Crystal & Symmetry & Case & Functional & H adsorption energy (HSE06+D4) [eV] & ΔE$_{ads}$(CH$_{3}$) at the HSE06-D4 level [eV] & ΔΔE_ads(H − CH$_{3}$) with the D4-corrected HSE06 hybrid functional [eV] \\
\hline
tetragonal NiCuZn$_{2}$ & P4/mmm, tetragonal & (102) slab & the study of adsorption in HSE06+D4 (starting from r2SCAN's structures) & -0.65 & 0.71 & -1.37 \\